First-principles data

According to revPBE+D3, rock-salt LiBr (Fm-3m) has a highest phonon at Γ with LO-TO splitting of 357 cm⁻¹ and a LO phonon at Γ of 357 cm⁻¹. In the lab, LiBr (Fm-3m) shows a zone-centre LO phonon of 325 cm⁻¹ (NaCl type, infrared reflectivity oscillator fit).

At the DFT (r2SCAN) level, HfSnO4 (I-4m2) shows a hole mass (in the ab plane) of 3.5 m_e and a hole mass (along c) of 4.1 m_e.

At the DFT (r2SCAN) level, Cd1 Hg3 Te4 (R3m) shows a lowest optical phonon at the zone centre (negative if imaginary) of 17.78 cm⁻¹ and a lattice thermal conductivity across the c axis at 300 K of 1.135 W/(m K).

According to DFT (r2SCAN), Mo2 Nb1 Ta2 (C2/m) has a resistivity times mean free path along worst axis of 9.30 ×10⁻¹⁶ Ω m².

According to r²SCAN+rVV10 with HSE06 band edges, a film of fluorite ThO$_2$(111) on hexagonal MoSe$_2$(0001) has a valence offset (film less substrate) of -1.84 eV and a conduction offset (film less substrate) of 2.79 eV.

According to r²SCAN+rVV10 with HSE06 band edges, Pnma LaInO3(001) on Pna21 BiInO3(010) has a valence offset (film less substrate) of -0.544 eV and a conduction offset (film less substrate) of -0.0327 eV.

At the r²SCAN+D3(BJ) level, zirconium substituting for titanium in Ge1 Se6 Ti1 (P$\bar{1}$) (1-in-4 replacement) shows a lattice constant a of 3.599 Å, a lattice constant b of 6.892 Å, a lattice constant c of 16.19 Å, a mean distance from the doped site to its 8 nearest neighbours of 2.726 Å and a change in volume per atom of 1.713 %.

According to DFT (r2SCAN), Nb3 Re5 Ta2 (P4/mmm) has a magnetic moment of 0.00 μB/atom.

According to DFT (r2SCAN), a (11$\bar{1}$)-oriented surface of silver orthovanadate (C2/c) has an adsorption energy of whole H2 in r2SCAN of -0.29 eV.

At the r²SCAN+rVV10 level, Cs2Pb3HgBr8 (R3m) shows a field gradient Vzz (Pb) of 9.74 ×10²¹ V/m² and a field gradient's asymmetry (Pb) of 0.54.

At the DFT (r2SCAN) level, Al2 Cu4 Mg1 Zn1 (P4/mmm) shows a quadrupole coupling size (Cu) of 1.64 MHz, a highest NQR line (Cu) of 0.887 MHz, a field gradient Vzz (Zn) of 0.77 ×10²¹ V/m², a field gradient's asymmetry (Zn) of 0.00, a quadrupole coupling size (Zn) of 2.26 MHz and a highest NQR line (Zn) of 0.679 MHz.

According to r²SCAN+rVV10, Pd2RhSe6 (C2/m) has a formation energy of -0.33 eV/atom.